Calculated properties

* Cs₃FO₄S (space group P4̄3m): DFT-PBEsol unit cell volume 204.0 Å³, number of formula units Z 1
* indium oxide chloride (InOCl) (space group Pmmn): r²SCAN+rVV10 unit cell volume 116.2 Å³, number of formula units Z 2
* NaYF4 (space group P4/mmm): DFT (LDA) unit cell volume 73.49 Å³, number of formula units Z 1
* Au₃Cs₂Sn₂ (space group R3̄m): DFT-r2SCAN unit cell volume (hexagonal axes, Z = 3) 943.5 Å³, volume per atom 44.93 Å³